First-principles data

When PbO2 (space group C2/m, No. 12) (at 3 GPa) is calculated with SevenNet-0 (machine-learned potential), the min. optical phonon freq. at Γ (imag. as negative) is 65.74 1/cm.
When BiPdSr (space group I4_1md, No. 109) is calculated with r2SCAN+rVV10, the color coordinate L* is 71, the redness (a*) is 3, the CIE b* is 3 and the C*_ab is 4.
We ran r²SCAN on Ru5Zr2B2Sb (space group P4/mbm, No. 127) and found that its heat of formation is -0.66 eV/atom.
When a neutral vacant Hf site (site 4 of 4) in ordered HfS1.25Te0.75 (space group Pm, No. 6) (24-atom cell) is calculated with DFT-LDA, the calculated energy separation between the highest filled and lowest empty states is 0.036 eV.
We ran GGA-PBEsol on K4InGa3S8 (space group P1) and found that its volume is 26.0 Å^3/atom.
We ran r²SCAN on ordered Ga0.2Al0.8P (space group Imm2, No. 44) and found that its m_h* along a is 0.46 mₑ, its effective mass of holes in the c direction is 0.59 mₑ and its b-axis hole effective mass is 0.70 mₑ.
We ran HSE06 + SOC on hole carriers in Sc2GeTe4 (space group C2/m, No. 12) and found that its S at carrier concentration 1e+18 cm⁻³ and T = 900 K is 30 μV K⁻¹, its S at carrier concentration 1e+19 cm⁻³ and T = 900 K is 386 μV K⁻¹, its S at carrier concentration 1e+20 cm⁻³ and T = 900 K is 246 μV K⁻¹ and its S at carrier concentration 1e+21 cm⁻³ and T = 900 K is 102 μV K⁻¹.
When the Ga self-interstitial in SnGaBaH (space group P3m1, No. 156) (in equilibrium with the phases into which the crystal would decompose) is calculated with r2SCAN with HSE06 band edges (remark: further charges may be stable), the defect formation energy with E_F halfway between the VBM and CBM is 2.79 eV.
When Zn2MgTe3 (space group Cc, No. 9) is calculated with HSE, the calculated minimum vertical gap between the valence and conduction bands is 2.48 eV, the density is 4.87 g/cm³ and the decomposition energy (negative if stable) is 11 meV per atom.
When the GaAgPdMg (1 1 1) surface (space group F-43m, No. 216) (half a plane of Ag termination above Ga and, on the other side, half a plane of Ag termination above Mg) is calculated with r²SCAN, the averaged surface energy E_surf is 1.10 J/m² and the directionally averaged mean tensile surface stress f is 2.0 N/m.
When substitutional Li on the Zn site in ordered Mg0.5Zn0.5Se (space group Pmn2_1, No. 31) is calculated with r2SCAN+rVV10 with HSE06 band edges (remark: further charges may be stable), the trap level E_t − E_v (0/1-) is 0.59 eV and the trap depth E_c − E_t (0/1-) is 2.39 eV.
When BiAlAu2 (space group R-3m, No. 166) is calculated with r²SCAN, the interband contribution to ε_2 at 3 eV is 13 and the interband contribution to ε_2 at 5 eV is 4.3.